Calculated properties

| compound | space group | case | method | γ [mJ/(mol K²)] |
|---|---|---|---|---|
| tetragonal Co2Al | I4/mcm | - | PBEsol+DMFT | 47.64 |
| tetragonal LaPtPdAl2 | P4/nmm | - | PBEsol+DMFT | 8.380 |
| orthorhombic RhAu4 | Immm | - | PBEsol+DMFT | 12.160 |
| hexagonal MnFeW2P4 | P-6m2 | 2/2 SL | PBEsol+DMFT | 30.512 |